Computed values

Compound	Space group	Functional	ΔE_hull [meV atom⁻¹]	Cohesive energy [eV atom⁻¹]	Density of states at the Fermi level [per eV per atom]	Unenhanced Sommerfeld coefficient γ [mJ/(mol K²)]	ρ_calc [g/cc]
Ca2Rh5ScSi2	P4/mbm	r2SCAN	23	5.36	0.34	7.9	6.97